DFT results

Task: estimate the MGGAC result for BaLa2Hg4 (space group Immm).
Answer: electronic density of states near the Fermi level (within about 0.2 eV) 0.920 states/eV per atom

Q: What does hybrid DFT (HSE06) give for Sr6ScAl(BO3)6 (space group R-3)?
A: The ΔH_f is -3.00 eV atom⁻¹.

Task: estimate the DFT (r2SCAN) result for Ga2Ir2Y (space group I4/mmm).
Answer: average Bader volume per Y atom 15.0 Å3, average Bader volume per Ir atom 24.4 Å3 and average Bader volume per Ga atom 13.4 Å3

Q: What does DFT (r2SCAN) give for Y4Pt3Au (space group Pmm2)?
A: The λ at the reflectance dip is 580 nm and the reflectance R(λ_dip) is 40 %.

Task: estimate the DFT (r2SCAN) result for NbTaHf2Ge2 (space group Immm).
Answer: first-neighbor distance r(Ta–Nb) 2.72 Å and first-neighbor distance r(Hf–Ge) 2.77 Å

Q: What does r2SCAN with HSE06 band edges give for TiIr3 in contact with CdSe (000-1) (remark: this method failed its lab check)?
A: The electron Schottky barrier is 0.43 eV and the hole Schottky barrier is 0.99 eV.

Q: What does DFT (r2SCAN) give for TiZr4HfSi4 (space group P4/m)?
A: The logarithmic derivative of the magnetic moment with respect to volume is 2.47 and the bulk modulus is 140 GPa.

Q: What does r2SCAN+rVV10 give for Ag2CaBa2S4 (space group C2/m)?
A: The mass-specific isochoric heat capacity at 298 K is 0.324 J/(g K).

Task: estimate the DFT (r2SCAN) result for BiPd3As (space group Immm).
Answer: modulus of the arsenic nuclear quadrupole coupling e²Qq/h 7.44 MHz and position of the highest-frequency peak in the arsenic NQR spectrum 3.89 MHz

Q: What does hybrid DFT (HSE06) give for Bi2Se3 (space group C2/m)?
A: The calculated E_g^dir is 0.88 eV, the calculated band-gap energy (incl. SOC) is 0.57 eV and the calculated minimum direct band gap with spin-orbit coupling is 0.61 eV.
Experimentally, Bi2Se3 (rhombohedral, R-3m) has a band gap of 0.3 eV (single crystal). Experimentally, Bi2Se3 (tetradymite, R-3m) has a band gap of 0.27 eV (298 K).

Task: estimate the DFT (PBEsol) result for Mo3V4 (space group I4/mmm).
Answer: volume per atom 13.9 A^3/atom

Task: estimate the DFT (r2SCAN) result for GaMnCr2 (space group Imm2).
Answer: theoretical density 6.76 g/cc